Simulation summary

[r2SCAN] PtAs (No. 194): volume of the unit cell = 71.12 Å³, number of formula units Z = 2
[r²SCAN+D3(BJ)] C4H6I2N2Zn (No. 63): volume of the unit cell (60 atoms) = 1012 Å³
[HSE06+D3] BiBaS2F (No. 129): volume of the unit cell (Z = 2) = 236.6 Å³
[LDA] A15 vanadium-gallium (No. 223): volume of the unit cell = 102.3 Å³, number of atoms in the cell = 8
[r2SCAN] CuKSe (No. 194): volume of the unit cell = 144.5 Å³, number of formula units Z = 2
[PBE] Na3Mn2Sb2As2 (P4mm): volume of the unit cell (Z = 1) = 222.3 Å³, volume per atom = 24.70 Å³
[HSE06] Al2Ga2As3Sb (No. 156): volume of the unit cell = 195.0 Å³, number of atoms in the cell = 8
[r²SCAN+rVV10] Gd2S3-type yttrium oxide: volume of the unit cell = 253.5 Å³, number of formula units Z = 4